First-principles data

Cd₄Hg₂SeSTe₄ (C222) by PET-OMat-S (machine-learned potential) -> cell volume V 805.8 Å³, number of atoms in the cell 24
parawollastonite-type cadmium metasilicate by rVV10 -> unit cell volume 789.0 Å³, number of atoms in the cell 60
ytterbium (Fm3̄m) by PET-OMat-S (machine-learned potential) -> unit cell volume 118.6 Å³, number of atoms in the cell 4, volume per atom 29.66 Å³
HfMoWC₂ (R3m) by N12 -> cell volume (hexagonal axes) 183.3 Å³, number of atoms in the cell 15, volume per atom 12.22 Å³
SrO3 (Aea2) by vdW-DF3-opt2 -> volume of the conventional unit cell (Z = 4) 227.3 Å³, volume per atom 14.21 Å³
wurtzite CdSe (P63mc) by LDA -> unit cell volume 108.9 Å³, number of atoms in the cell 4
Ba₂Ni₄InSn (P3̄m1) by r2SCAN -> volume of the unit cell 186.5 Å³, number of formula units Z 1
stannite Ag₂ZnSnTe₄ by PET-MAD-S 1.6 (machine-learned potential) -> conventional cell volume (16 atoms) 516.6 Å³
Zr₆BiSb (P6̄m2) by PET-OMat-S (machine-learned potential) -> unit cell volume 180.9 Å³, number of atoms in the cell 8, volume per atom 22.61 Å³
NaSrB₅O₉ (P2₁/c) by r2SCAN -> unit-cell volume 697.0 Å³, number of formula units Z 4
In₂Ga₃BP₆ (Pmm2) by PBEsol -> volume of the conventional unit cell (12 atoms) 241.4 Å³
hcp rhenium by PBE -> volume of the conventional unit cell (2 atoms) 29.66 Å³
MoCrAl (I4mm) by SevenNet-l3i5 (machine-learned potential) -> conventional cell volume (6 atoms) 83.73 Å³, volume per atom 13.95 Å³
TaMn₂ (P6₃/mmc) by r2SCAN -> conventional cell volume 171.0 Å³, number of atoms in the cell 12
GaGeSb (P3̄m1) by HSE06 -> cell volume V 162.6 Å³, number of formula units Z 2
Zr₄SnGe (Imma) by HSE06 -> conventional cell volume 514.8 Å³, number of formula units Z 4
Sc₅FeTe₆ (P3̄1m) by HSE06 -> cell volume 300.5 Å³, number of formula units Z 1
LiFe2IO6 (R3) by r2SCAN+rVV10 -> unit cell volume (hexagonal axes, 30 atoms) 336.4 Å³
AlGaSb₂ (P3m1) by optB88-vdW -> cell volume 119.2 Å³, number of atoms in the cell 4
GeTiO₃ (Amm2) by PBE -> unit cell volume (10 atoms) 126.5 Å³, volume per atom 12.65 Å³
Te (Pm-3m) by mBEEF -> conventional cell volume (1 atom) 31.10 Å³
ScPd₂In₂ (P3̄m1) by r2SCAN -> volume of the conventional unit cell (Z = 1) 99.55 Å³, volume per atom 19.91 Å³
Mg₂Sc₂RhAg₃ (I4/mmm) by PBEsol -> unit-cell volume (32 atoms) 565.4 Å³, volume per atom 17.67 Å³
AlIn₂GaPSb₃ (Pm) by r2SCAN -> cell volume 238.1 Å³, number of formula units Z 1